A Se vacancy in BiSiSe3 in R-3 (growth conditions most conducive to defect formation) was studied in r2SCAN+rVV10 with HSE06 band edges (remark: further charges may be stable), where its defect formation energy at the valence band maximum (q = +2) equals 1.46 eV, its defect formation energy at the valence band maximum (q = +1) equals 1.53 eV, its defect formation energy at the valence band maximum (q = 0) equals 1.62 eV, its defect formation energy at the valence band maximum (q = -2) equals 3.12 eV, its defect formation energy at the valence band maximum (q = -3) equals 4.73 eV and its defect formation energy at the valence band maximum (q = -4) equals 6.21 eV.

Substitutional Si in B in Pnnm (4g site at (0.33, 0.98, 0), under growth conditions most favorable to the defect) was studied in r2SCAN with HSE06 band edges (remark: further charges may be stable), where its defect formation energy at the valence band maximum (q = +1) equals 0.16 eV and its defect formation energy at the valence band maximum (q = 0) equals 2.33 eV.

Within r2SCAN with HSE06 band edges, a Sb atom occupying a Ge lattice site in Li2GeF6 in P4_2/mnm (growth conditions most conducive to defect formation) is found to have a defect formation energy at the valence band maximum (q = +1) of -4.35 eV and a defect formation energy at the valence band maximum (q = -1) of 6.80 eV.

A Cl atom occupying an O lattice site in Ge(SeO3)2 in Pa-3 (growth conditions most conducive to defect formation) was studied in r2SCAN with HSE06 band edges, where its defect formation energy at the valence band maximum (q = +1) equals -0.10 eV, its defect formation energy at the valence band maximum (q = 0) equals 2.75 eV and its defect formation energy at the valence band maximum (q = -1) equals 6.83 eV.

Within r2SCAN with HSE06 band edges, an Al atom occupying a Mg lattice site in Mg2SeS in R-3m (growth conditions most conducive to defect formation) is found to have a defect formation energy at the valence band maximum (q = +1) of -1.24 eV, a defect formation energy at the valence band maximum (q = 0) of 1.42 eV and a defect formation energy at the valence band maximum (q = -1) of 4.17 eV.

Within r2SCAN with HSE06 band edges, a Mn atom occupying a Mg lattice site in BaMgO2 in P4/nmm (growth conditions most conducive to defect formation) is found to have a defect formation energy at the valence band maximum (q = +3) of -4.68 eV, a defect formation energy at the valence band maximum (q = +2) of -4.41 eV and a defect formation energy at the valence band maximum (q = +1) of -2.82 eV.

A N atom occupying a S lattice site in BaRh2Ge4S6 in Pbca (8c position, (x, y, z) = (0.01, 0.11, 0.96), growth chemical potentials minimizing the defect's E_form) was studied in r2SCAN with HSE06 band edges (remark: further charges may be stable), where its defect formation energy at the valence band maximum (q = +1) equals 2.88 eV, its defect formation energy at the valence band maximum (q = 0) equals 2.66 eV and its defect formation energy at the valence band maximum (q = -1) equals 2.84 eV.

Antisite Hf on the Sc sublattice in CuScHfSe4 in Imma (growth conditions most conducive to defect formation) was studied in r2SCAN with HSE06 band edges (remark: further charges may be stable), where its defect formation energy at the valence band maximum (q = +1) equals -0.33 eV and its defect formation energy at the valence band maximum (q = 0) equals 0.25 eV.

Antisite Cu on the Ca sublattice in CaCuN in P4_2/mmc (growth conditions most conducive to defect formation) was studied in r2SCAN with HSE06 band edges, where its defect formation energy at the valence band maximum (q = +1) equals 4.05 eV, its defect formation energy at the valence band maximum (q = 0) equals 3.70 eV and its defect formation energy at the valence band maximum (q = -1) equals 3.77 eV.

Within r2SCAN with HSE06 band edges, a Ca vacancy in garnet-type Ca3In2Si3O12 (growth conditions most conducive to defect formation) (remark: further charges may be stable) is found to have a defect formation energy at the valence band maximum (q = -1) of 5.29 eV and a defect formation energy at the valence band maximum (q = -2) of 7.49 eV.

Within r2SCAN with HSE06 band edges, antisite Si on the B sublattice in okayamalite (Ca2SiB2O7) (growth conditions most conducive to defect formation) is found to have a defect formation energy at the valence band maximum (q = +1) of -3.30 eV, a defect formation energy at the valence band maximum (q = 0) of 3.02 eV, a defect formation energy at the valence band maximum (q = -1) of 7.71 eV, a defect formation energy at the valence band maximum (q = -2) of 14.74 eV and a defect formation energy at the valence band maximum (q = -3) of 20.69 eV.

A Mg atom occupying an Er lattice site in TbErAg2Se4 in Cmm2 (growth conditions most conducive to defect formation) was studied in r2SCAN with HSE06 band edges, where its defect formation energy at the valence band maximum (q = 0) equals 0.73 eV and its defect formation energy at the valence band maximum (q = -1) equals 0.76 eV.